First-principles data

formula  symmetry  method  unit cell volume (Z = 1) [Å³]
FeNiSi4  P4/mmm  LAK  77.96